Within r2SCAN+rVV10 with HSE06 band edges, a V_S center in S1 Se3 Si2 in Cm, No. 8 (at the allowed chemical potentials that minimize its formation energy) is found to have a defect formation energy with EF halfway between the VBM and CBM of 1.46 eV.
A La_Sb center in La1 O9 Sb3 in Cmcm, No. 63 (4a site, fractional coordinates 0, 0, 0, growth limit where the defect forms most readily) was studied in r2SCAN with HSE06 band edges (remark: further charges may be stable), where its defect formation energy with EF halfway between the VBM and CBM equals 4.06 eV.
Within r2SCAN with HSE06 band edges, Sn on Ga's site in beta-Ga2O3 in C2/m (site 4i at 0.34 0 0.19, in the growth that favours it most) is found to have a defect formation energy with EF halfway between the VBM and CBM of -0.75 eV.
Within r2SCAN with HSE06 band edges, an Al_Zn center in Zn4BeS5 (zinc beryllium sulfide) in I-4m2, No. 119 (crystallographic site 4e at (0, 0, 0.2), synthesis conditions most favoring the defect) (remark: further charges may be stable) is found to have a defect formation energy with EF halfway between the VBM and CBM of -0.12 eV.
Sm on Ga's site in wurtzite GaAs in P63mc (in the growth that favours it most) was studied in r2SCAN with HSE06 band edges, where its defect formation energy with EF halfway between the VBM and CBM equals 2.46 eV.
A C_Bi center in intermetallic CaMg2Bi2 in P-3m1, No. 164 (at the allowed chemical potentials that minimize its formation energy) was studied in r2SCAN+rVV10 with HSE06 band edges, where its defect formation energy with EF halfway between the VBM and CBM equals 2.06 eV.
Within r2SCAN with HSE06 band edges, an As_Si center in y-Y2Si2O7 (crystallographic site 2e at (0.71, 0.25, 0.13), synthesis conditions most favoring the defect) is found to have a defect formation energy with EF halfway between the VBM and CBM of 1.05 eV.
A Sn_In center in AgBi2InS5 (silver bismuth indium sulfide) in Cmc21, No. 36 (at the allowed chemical potentials that minimize its formation energy) was studied in r2SCAN with HSE06 band edges, where its defect formation energy with EF halfway between the VBM and CBM equals 0.21 eV.
Within r2SCAN with HSE06 band edges, a V_Si center in CaMgSi (calcium magnesium silicide) in Pnma, No. 62 (at the allowed chemical potentials that minimize its formation energy) (remark: further charges may be stable) is found to have a defect formation energy with EF halfway between the VBM and CBM of 1.40 eV.
A Mg_Cd center in MgCdTe2 (magnesium cadmium telluride) in I-42d, No. 122 (at the allowed chemical potentials that minimize its formation energy) was studied in r2SCAN+rVV10 with HSE06 band edges, where its defect formation energy with EF halfway between the VBM and CBM equals -0.01 eV.
Within r2SCAN with HSE06 band edges, La on Ca's site in Ca3SeS2 in P-3m1 (site 2d at 1/3 2/3 0.33, in the growth that favours it most) is found to have a defect formation energy with EF halfway between the VBM and CBM of -0.68 eV.
Within r2SCAN with HSE06 band edges, a V_Ge center in As4 Ge1 Na8 in Fd-3m, No. 227 (at the allowed chemical potentials that minimize its formation energy) (remark: further charges may be stable) is found to have a defect formation energy with EF halfway between the VBM and CBM of 0.99 eV.